Boltzmann equation in PBEsol run on LiZn₂GaS₄ (I-42m, no. 121), temperature: 300 finished: average lattice thermal conductivity at 300 K from the Boltzmann transport equation (PBEsol) = 15.38 W/(m K), smallest eigenvalue of κ_lat (PBEsol, phonon BTE, T = 300 K) = 14.92 W/(m K), PBEsol-BTE phonon thermal conductivity anisotropy factor (maximum/minimum) at T = 300 K = 1.09, mean relative phonon linewidth at 300 K (BTE, PBEsol) = 1.20 %, relative contribution of phonon coherences to the lattice thermal conductivity at 300 K (BTE, PBEsol) = 0.69 %